First-principles data

Sr6Ag5Zn (Cmmm) was studied in DFT (r2SCAN), where its mean Sr Bader volume equals 21.6 Å^3, its mean Ag Bader volume equals 37.9 Å^3 and its mean Zn Bader volume equals 35.8 Å^3.

hexagonal NdZnSn (P6_3/mmc, no. 194) was studied in DFT (r2SCAN), where its mean Nd Bader volume equals 22.0 Å^3, its mean Zn Bader volume equals 19.4 Å^3 and its mean Sn Bader volume equals 33.0 Å^3.

hexagonal Mn2Sn (P6_3/mmc, no. 194) was studied in DFT (r2SCAN), where its mean Mn Bader volume equals 14.5 Å^3 and its mean Sn Bader volume equals 24.2 Å^3.

Within DFT (r2SCAN), monoclinic Mn2SnS4 (P2/m, no. 10) is found to have a mean Mn Bader volume of 10.6 Å^3, a mean Sn Bader volume of 18.3 Å^3 and a mean S Bader volume of 25.9 Å^3.

Within r2SCAN+rVV10, Pb3(BO3)2 (C2/m) is found to have a mean Pb Bader volume of 22.9 Å^3, a mean B Bader volume of 1.7 Å^3 and a mean O Bader volume of 15.1 Å^3.

K3Na2AlF9 (P-3m1) was studied in DFT (r2SCAN), where its mean K Bader volume equals 18.9 Å^3, its mean Na Bader volume equals 7.2 Å^3, its mean Al Bader volume equals 3.0 Å^3 and its mean F Bader volume equals 15.0 Å^3.

monoclinic Ca3U2PuN6 (C2/m, no. 12) was studied in DFT (r2SCAN), where its mean Ca Bader volume equals 12.6 Å^3, its mean U Bader volume equals 17.0 Å^3, its mean Pu Bader volume equals 18.1 Å^3 and its mean N Bader volume equals 15.5 Å^3.

Within r2SCAN+rVV10, Cs2CuBr3 (C2/c) is found to have a mean Cs Bader volume of 38.3 Å^3, a mean Cu Bader volume of 17.3 Å^3 and a mean Br Bader volume of 39.8 Å^3.